{"formula": "Ca2Te5Cl2", "sg": "#63", "xc": "rev-vdW-DF2", "cell volume (Z = 4) [Å³]": 1050}
{"formula": "Hf3Rh2PtAl3", "sg": "P-62m", "xc": "MS-B86bl", "cell volume [Å³]": 152.8, "number of formula units Z": 1}